Calculated properties

[PBEsol] halite (table salt): mean κ_lat (T = 300 K) = 5.311 W/m-K, average lattice thermal conductivity of the isotopically pure crystal at room temperature = 5.413 W/m-K [lab value: thermal conductivity = 7.1 W/(m K) (at 0 or 20 °C)]
[PET-MAD-S 1.6 (machine-learned potential)] B2SbP (P-4m2, no. 115): mean κ_lat (T = 300 K) = 186.7 W/m-K, basal-plane (⊥ c) lattice thermal conductivity at room temperature = 205.3 W/m-K, lattice thermal conductivity parallel to c (300 K) = 149.7 W/m-K, average lattice thermal conductivity of the isotopically pure crystal at room temperature = 245.0 W/m-K
[PET-OMat-S (machine-learned potential)] zinc blende SiGe, at a pressure of 2 GPa: mean κ_lat (T = 300 K) = 119.1 W/m-K, average lattice thermal conductivity of the isotopically pure crystal at room temperature = 163.1 W/m-K
[PET-MAD-S 1.6 (machine-learned potential)] antifluorite dilithium selenide: mean κ_lat (T = 300 K) = 11.35 W/m-K, average lattice thermal conductivity of the isotopically pure crystal at room temperature = 12.38 W/m-K